Simulation summary

Cu$_{3}$Pd$_{3}$Se$_{8}$ (space group R$\bar{3}$m, no. 166) was studied in r²SCAN, where its energy above hull equals 24 meV/atom, its cohesive energy equals 3.42 eV/atom, its states at Fermi level equals 0.60 per eV per atom, its unenhanced Sommerfeld coefficient equals 19.7 mJ/(mol K²) and its density equals 6.73 g/cm³.
BaNb$_{5}$O$_{8}$ (space group P4/m, no. 83) (biaxial ε$_{∥}$ = -0.75%, (001) plane) was studied in PBEsol+DMFT, where its electronic heat capacity coefficient γ equals 4.91 mJ/(mol K²).
Ba$_{4}$CaTe$_{5}$ (space group R$\bar{3}$m, no. 166) was studied in r2SCAN+rVV10, where its isochoric heat capacity (50 K) equals 149 J/(mol K), its isochoric heat capacity (100 K) equals 216 J/(mol K), its isochoric heat capacity (200 K) equals 240 J/(mol K), its isochoric heat capacity (298 K) equals 245 J/(mol K), its isochoric heat capacity (600 K) equals 248 J/(mol K) and its isochoric heat capacity (1000 K) equals 249 J/(mol K).
Within PBEsol+DMFT, Ti$_{4}$N$_{3}$ (space group Cmmm, no. 65) is found to have an electronic heat capacity coefficient γ of 10.598 mJ/(mol K²).